Simulation summary

At the PBEsol level, Sr2TiRuO6 (space group P4/mmm) shows a unit cell volume of 117.8 Å³, a number of atoms in the cell of 10 and a volume per atom of 11.78 Å³.

At the MACE-MPA-0 (machine-learned potential) level, Mn2PtNi9 (space group P-3m1) shows a unit cell volume of 140.6 Å³ and a number of atoms in the cell of 12.

At the r2SCAN level, LuMo5ReSe2S6 (space group P1) shows a volume of the conventional unit cell of 286.5 Å³ and a number of atoms in the cell of 15.

According to rVV10, TaNb2Se3 (space group R32) has a unit cell volume (hexagonal axes) of 336.7 Å³ and a number of formula units Z of 3.

According to r2SCAN+U, Y3MnAl4O12 (space group Ibca) has a cell volume of 1771 Å³, a number of atoms in the cell of 160 and a volume per atom of 11.07 Å³.

According to r2SCAN, PdSi31B16P16 (space group C2) has a unit-cell volume of 1952 Å³, a number of formula units Z of 2 and a volume per atom of 15.25 Å³.

At the r2SCAN+rVV10 level, Fe2PdS4 (space group Fd-3m) shows a conventional cell volume of 895.4 Å³ and a number of formula units Z of 8.

According to r2SCAN+rVV10, Rb2PuI6 (space group P-1) has a cell volume V of 394.1 Å³ and a number of atoms in the cell of 9.

According to r2SCAN, Zr(CO3)(OH)2 (space group P21) has a volume of the unit cell of 153.0 Å³ and a number of atoms in the cell of 18.

According to GAM, AgTlTe2 (space group C2/m) (remark: doubtful: this method may have relaxed the cell to another structure than the given one) has a cell volume V of 272.5 Å³ and a number of atoms in the cell of 8.

According to vdW-DF-cx, Cd2AgIn (space group F-43m) has a cell volume of 334.1 Å³ and a number of formula units Z of 4.

According to r2SCAN+rVV10, Y5Al3C4 (space group P4/mbm) has a conventional cell volume of 415.0 Å³ and a number of formula units Z of 2.

At the r2SCAN level, LaPtTe (space group Pnma) shows a conventional cell volume of 319.0 Å³ and a number of atoms in the cell of 12.

According to LAK, Hf3Ti2N5 (space group I4/mmm) has a unit cell volume of 221.7 Å³, a number of atoms in the cell of 20 and a volume per atom of 11.08 Å³.

According to PBEsol, MgCdF4 (space group I41md) has a unit cell volume of 313.4 Å³ and a number of formula units Z of 4.

According to r2SCAN, SrPbS2 (space group P4/mmm) has a cell volume of 108.4 Å³, a number of formula units Z of 1 and a volume per atom of 27.10 Å³.